Computed values

| Crystal | Space group | Theory | Remark | Net magnetic moment per formula unit [μB] |
|---|---|---|---|---|
| BeF2 | R-3m, #166 | r2SCAN+rVV10 | - | 0.00 |
| GaTiN | R-3m, #166 | r²SCAN | - | 0.00 |
| V2FeCoPtNi3 | Imm2, #44 | PBEsol | another spin order may be lower | 5.65 |
| GaAlWO6 | P312, #149 | r2SCAN+rVV10 | - | 0.00 |
| MgZr2O2N2 | F-43m | r²SCAN | - | 0.00 |
| Sc5Zr5Si6 | Amm2, #38 | r²SCAN | - | 0.00 |
| SrCaCo8Sn4 | I422, #97 | TPSS | another spin order may be lower | 11.42 |
| NiCoSnS4 | Pnma | r2SCAN+rVV10 | - | 0.00 |
| A-site-ordered perovskite YMn3Al4O12 | - | r²SCAN | not the ground state | 12.0 |
| Ti3Re2Al | P4/mmm, #123 | r²SCAN | - | 0.00 |
| PrPt4B | P6/mmm, #191 | r²SCAN | 4f moments left out | 0.00 |
| CuAlF5 | Immm, #71 | TM | other calculations of this phase find no net moment | 1.00 |
| Ba2La2MgTiO8 | Cmmm | HSE06 | - | 0.00 |
| VSCl | Pmmn, #59 | HSE06+D3 | - | 2.00 |
| Mn4CoCu7Al4 | P-43m, #215 | PBEsol | another spin order may be lower | 14.02 |
| MnFe | C2/m, #12 | r²SCAN | - | 0.00 |
| ThCr2Si2-type LaCo2P2 | - | PBEsol | other calculations of this phase find no net moment | 0.84 |
| cubic Laves phase YCo2 | Fd-3m, #227 | r²SCAN | - | 2.00 |
| RbB3O5 | Fdd2, #43 | PBE | - | 0.00 |
| VNiSi | F-43m | PBE | another spin order may be lower | 0.92 |
| GeIBr | P-3m1, #164 | HSE06+D3 | - | 0.00 |
| LaOsGe2 | P21/m, #11 | r²SCAN | - | 0.00 |
| Al2V2O7 | C2/c, #15 | LDA+U | - | 2.00 |
| CdMnIn4S8 | P-4, #81 | r2SCAN+rVV10 | - | 0.00 |